DFT results

Within r²SCAN+rVV10, Rb₂KAgO in P4/mmm is found to have a conventional cell volume of 160.7 Å³ and a number of atoms in the cell of 5.

RbTlAc₂Te₄ in R3̄m was studied in r²SCAN+rVV10, where its volume of the conventional unit cell (hexagonal axes) equals 995.0 Å³ and its number of atoms in the cell equals 24.

Within DFT-HSE06, Bi₂AsN in P4/mmm is found to have a unit cell volume (Z = 1) of 87.29 Å³.

Ag₅PTe₂S₄ in Amm2 was studied in DFT-r2SCAN, where its unit cell volume (24 atoms) equals 554.9 Å³.